DFT results

AgSn2Se4 (space group Fd-3m)
functional: r²SCAN+rVV10
mean Bader charge (Ag): 0.35 e
mean Bader charge (Sn): 1.24 e
mean Bader charge (Se): -0.71 e

BiCu5La12 (space group Immm)
functional: r²SCAN
mean Bader charge (La): 0.75 e
mean Bader charge (Cu): -1.45 e
mean Bader charge (Bi): -1.75 e

MnPbTlCl5 (space group C2/c)
functional: r²SCAN+U+rVV10
mean Bader charge (Tl): 0.79 e
mean Bader charge (Pb): 1.35 e
mean Bader charge (Mn): 1.42 e
mean Bader charge (Cl): -0.71 e

B20 NiSi (space group P213)
functional: r²SCAN
mean Bader charge (Ni): -0.35 e
mean Bader charge (Si): 0.35 e

Gd2O2Te (space group I4/mmm)
functional: r²SCAN
mean Bader charge (Gd): 2.04 e
mean Bader charge (O): -1.37 e
mean Bader charge (Te): -1.33 e

Fe5Hf2B4 (space group Fmmm)
functional: r²SCAN
mean Bader charge (Hf): 1.75 e
mean Bader charge (Fe): -0.08 e
mean Bader charge (B): -0.78 e

ZrY5N6 (space group C2/m)
functional: r²SCAN
mean Bader charge (Y): 1.91 e
mean Bader charge (Zr): 2.22 e
mean Bader charge (N): -1.96 e

Ag3BaS3 (space group P6_3/m)
functional: r²SCAN+rVV10
mean Bader charge (Ag): 0.39 e
mean Bader charge (Ba): 1.47 e
mean Bader charge (S): -0.87 e

InIBr (space group C2)
functional: r²SCAN+rVV10
mean Bader charge (In): 1.01 e
mean Bader charge (I): -0.43 e
mean Bader charge (Br): -0.58 e

BiAuAs2 (space group C2/m)
functional: r²SCAN
mean Bader charge (Au): -0.43 e
mean Bader charge (Bi): 0.55 e
mean Bader charge (As): -0.06 e

Cu4Y5La (space group P4/mmm)
functional: r²SCAN
mean Bader charge (La): -0.24 e
mean Bader charge (Y): 1.34 e
mean Bader charge (Cu): -1.62 e

AgCu2InF8 (space group I-4)
functional: r²SCAN+U
mean Bader charge (Ag): 0.84 e
mean Bader charge (Cu): 1.42 e
mean Bader charge (In): 2.25 e
mean Bader charge (F): -0.74 e

K3Rb2CsCl6 (space group C2/m)
functional: r²SCAN+rVV10
mean Bader charge (Cs): 0.84 e
mean Bader charge (Rb): 0.85 e
mean Bader charge (K): 0.85 e
mean Bader charge (Cl): -0.85 e

Pd6Mn2V (space group Fmmm)
functional: r²SCAN
mean Bader charge (V): 1.12 e
mean Bader charge (Mn): 0.79 e
mean Bader charge (Pd): -0.45 e

DyFe2SiC (space group Cmcm)
functional: r²SCAN
mean Bader charge (Dy): 1.72 e
mean Bader charge (Fe): 0.15 e
mean Bader charge (Si): -0.56 e
mean Bader charge (C): -1.46 e

NbHf3N (space group Pm-3m)
functional: r²SCAN
mean Bader charge (Hf): 1.03 e
mean Bader charge (Nb): -1.02 e
mean Bader charge (N): -2.06 e

iron distannide (FeSn2) (space group C2/m)
functional: r²SCAN
mean Bader charge (Fe): -0.08 e
mean Bader charge (Sn): 0.04 e

InZnSc (space group P6_3/mmc)
functional: r²SCAN
mean Bader charge (Sc): 1.40 e
mean Bader charge (Zn): -0.57 e
mean Bader charge (In): -0.83 e

C18H16AuCl2N2P (space group P-1)
functional: r²SCAN+rVV10
mean Bader charge (N): -1.31 e
mean Bader charge (H): 0.10 e
mean Bader charge (Au): 0.07 e
mean Bader charge (C): -0.01 e
mean Bader charge (P): 1.95 e
mean Bader charge (Cl): -0.42 e

PaCs2I8 (space group C2/m)
functional: r²SCAN+rVV10
mean Bader charge (Cs): 0.84 e
mean Bader charge (Pa): 2.15 e
mean Bader charge (I): -0.48 e

Sc2Ni5AlB2 (space group P4/mbm)
functional: r²SCAN
mean Bader charge (Sc): 1.59 e
mean Bader charge (Ni): -0.73 e
mean Bader charge (Al): 1.48 e
mean Bader charge (B): -0.51 e

ScAlO3 (space group P21/m)
functional: r²SCAN
mean Bader charge (Sc): 2.11 e
mean Bader charge (Al): 2.58 e
mean Bader charge (O): -1.56 e

Na3RuBr7 (space group Cm)
functional: r²SCAN+rVV10
mean Bader charge (Na): 0.88 e
mean Bader charge (Ru): 1.11 e
mean Bader charge (Br): -0.53 e

C9H13EuN4O9 (space group P-1)
functional: r²SCAN+rVV10
mean Bader charge (Eu): 2.25 e
mean Bader charge (C): 0.49 e
mean Bader charge (O): -1.27 e
mean Bader charge (N): -0.46 e
mean Bader charge (H): 0.51 e